Crystal  Symmetry  System  Method  Cleavage energy [J/m2]
monoclinic Ge₃As₂P  C2/m, monoclinic  sheet, 1 layer  r2SCAN+D3(BJ)  0.34
monoclinic W₃S₄Te₂  Cm, monoclinic  sheet, 1 layer  r2SCAN+D3(BJ)  0.48